Calculated properties

According to r2SCAN meta-GGA, 6H-Ba3YRu2O9 has a ratio of bulk to shear moduli (K/G) of 2.33, a longitudinal elastic wave velocity (v_l) of 5.65 km/s, a transverse sound velocity of 2.95 km/s, an average acoustic velocity of 3.30 km/s, a Debye temperature θ_D of 402 K and a κ_min of 1.1 W/m·K. At the r2SCAN meta-GGA level, MnNiRuGe [F-43m] (remark: metallic, and in good metals electrons carry most of the heat) shows a ratio of bulk to shear moduli (K/G) of 2.59, a longitudinal elastic wave velocity (v_l) of 5.78 km/s, a transverse sound velocity of 2.92 km/s, an average acoustic velocity of 3.27 km/s, a Debye temperature θ_D of 415 K and a κ_min of 1.2 W/m·K. According to r²SCAN+rVV10, C24H14O4 [P-1] has a ratio of bulk to shear moduli (K/G) of 2.46, a longitudinal elastic wave velocity (v_l) of 3.78 km/s, a transverse sound velocity of 1.94 km/s, an average acoustic velocity of 2.18 km/s, a Debye temperature θ_D of 305 K and a κ_min of 0.95 W/m·K. At the r2SCAN meta-GGA level, BaCa2YPd [P4/mmm] (remark: metallic, and in good metals electrons carry most of the heat) shows a ratio of bulk to shear moduli (K/G) of 1.93, a longitudinal elastic wave velocity (v_l) of 3.70 km/s, a transverse sound velocity of 2.05 km/s, an average acoustic velocity of 2.28 km/s, a Debye temperature θ_D of 203 K and a κ_min of 0.39 W/m·K. At the r2SCAN meta-GGA level, CuAl [P6/mmm] (remark: metallic, and in good metals electrons carry most of the heat) shows a ratio of bulk to shear moduli (K/G) of 1.89, a longitudinal elastic wave velocity (v_l) of 6.25 km/s, a transverse sound velocity of 3.48 km/s, an average acoustic velocity of 3.88 km/s, a Debye temperature θ_D of 469 K and a κ_min of 1.2 W/m·K. According to r2SCAN meta-GGA, Sc3ZnC [Pm-3m] (remark: metallic, and in good metals electrons carry most of the heat) has a ratio of bulk to shear moduli (K/G) of 1.34, a longitudinal elastic wave velocity (v_l) of 7.15 km/s, a transverse sound velocity of 4.37 km/s, an average acoustic velocity of 4.82 km/s, a Debye temperature θ_D of 547 K and a κ_min of 1.3 W/m·K. At the r2SCAN meta-GGA level, YPt4GaAl2 [R-3m] (remark: metallic, and in good metals electrons carry most of the heat) shows a ratio of bulk to shear moduli (K/G) of 2.33, a longitudinal elastic wave velocity (v_l) of 4.38 km/s, a transverse sound velocity of 2.29 km/s, an average acoustic velocity of 2.56 km/s, a Debye temperature θ_D of 297 K and a κ_min of 0.76 W/m·K. According to r2SCAN meta-GGA, Ni3Cu4Zn [C2/m] (remark: metallic, and in good metals electrons carry most of the heat) has a ratio of bulk to shear moduli (K/G) of 2.66, a longitudinal elastic wave velocity (v_l) of 5.41 km/s, a transverse sound velocity of 2.71 km/s, an average acoustic velocity of 3.04 km/s, a Debye temperature θ_D of 404 K and a κ_min of 1.2 W/m·K.